GaAl2P3 (gallium aluminum phosphide) (Imm2, No. 44)
functional: r2SCAN
unit cell volume: 245.0 Å³
number of formula units Z: 2
volume per atom: 20.42 Å³

Cd2ZnS3 (cadmium zinc sulfide) (Cc, No. 9)
functional: r2SCAN
unit cell volume (Z = 4): 559.0 Å³

BaCaHg2Al2 intermetallic (P-3m1, No. 164)
functional: BEEF-vdW
unit cell volume: 167.9 Å³
number of formula units Z: 1
volume per atom: 27.98 Å³

lanthanum gallium oxide (Pm-3m, No. 221)
functional: PBEsol
unit cell volume: 57.61 Å³
number of formula units Z: 1

HfNbNi (Ima2)
functional: PBEsol
unit cell volume (12 atoms): 193.8 Å³

Ru4CoAl5 (P4/mmm)
functional: r2SCAN-L
unit cell volume (10 atoms): 130.2 Å³

CoCu4Sn intermetallic (F-43m, No. 216)
functional: PBEsol
remark: not the ground state
unit cell volume (Z = 4): 309.3 Å³
volume per atom: 12.89 Å³

CsRe4O12 (cesium rhenium oxide) (Im-3m, No. 229)
functional: r2SCAN
unit cell volume (Z = 2): 445.4 Å³

diphosphorus trisulfide (P-1, No. 2)
functional: rVV10
unit cell volume: 468.5 Å³
number of atoms in the cell: 20

Th2N2ICl (P4mm, No. 99)
functional: r2SCAN+rVV10
unit cell volume: 134.5 Å³
number of formula units Z: 1

zinc-blende GaAs (F-43m)
functional: r2SCAN+D4
unit cell volume (Z = 4): 179.8 Å³

tungstic oxide (Fd-3m, No. 227)
functional: r2SCAN
unit cell volume: 1076 Å³
number of atoms in the cell: 64

TiNbSb (titanium niobium antimonide) (I4mm, No. 107)
functional: PET-MAD-S 1.6 (machine-learned potential)
unit cell volume (Z = 2): 111.0 Å³
volume per atom: 18.50 Å³

Au4Sn2BiSb (gold tin bismuth antimonide) (P2, No. 3)
functional: PET-MAD-S 1.6 (machine-learned potential)
unit cell volume: 380.6 Å³
number of formula units Z: 2

Rb2NaIrF6 (Fm-3m)
functional: PET-OMAD-S (machine-learned potential)
unit cell volume (40 atoms): 618.8 Å³

ordered Ba0.5Ca0.5TiO3 (Fm-3m, No. 225)
functional: PET-OMAD-S+D3(BJ) (machine-learned potential)
unit cell volume (40 atoms): 469.3 Å³